| Formula | Space group | Theory | Result |
|---|---|---|---|
| Pd3Ba4Ge | Pmm2 | r²SCAN | volume of the unit cell 254.2 Å³; number of formula units Z 1; volume per atom 31.77 Å³ |
| AlGaSc2 | Amm2 | r²SCAN | volume of the unit cell 158.2 Å³; number of formula units Z 2 |
| Ta5Ge3 | P63/mcm | GGA-PBEsol | volume of the unit cell 263.0 Å³; number of atoms in the cell 16 |
| BiGa2AlN4 | Pm | PET-OMAD-S+D3(BJ) (machine-learned potential) | unit cell volume 101.5 Å³; number of atoms in the cell 8; volume per atom 12.68 Å³ |
| Al2Mo | Fm-3m | EAM (force field) | unit cell volume 254.4 Å³; number of atoms in the cell 12 |
| Ba2InO3F | P4/nmm | r²SCAN | volume of the conventional unit cell (14 atoms) 243.3 Å³ |
| K2Ga2Pb | I4/mmm | r²SCAN | cell volume V 663.8 Å³; number of formula units Z 4; volume per atom 33.19 Å³ |
| ZnSc2 | I4/mmm | GGA-PBEsol | unit cell volume (6 atoms) 120.9 Å³ |
| AlGa2InO6 | R3 | GGA-PBEsol | unit cell volume (hexagonal axes, 30 atoms) 302.4 Å³ |
| PbSrLi2As2 | P-3m1 | GGA-PBEsol | cell volume 132.8 Å³; number of atoms in the cell 6; volume per atom 22.13 Å³ |
| InAlNSb | P3m1 | LDA | unit cell volume 82.51 Å³; number of atoms in the cell 4 |
| Ni2In-type dicobalt germanide | - | BEEF-vdW | unit cell volume 69.80 Å³; number of atoms in the cell 6 |
| TaNbAu10 | C2/m | OFR2 | volume of the unit cell (24 atoms) 414.1 Å³ |
| CoTiGe | P-62m | PET-OMat-S (machine-learned potential) | volume of the conventional unit cell 123.9 Å³; number of atoms in the cell 9 |
| AlCo2O4 | Imma | r²SCAN | unit cell volume (Z = 4) 262.9 Å³ |
| RuSr2H6 | Fm-3m | WC | unit cell volume 428.5 Å³; number of formula units Z 4; volume per atom 11.90 Å³ |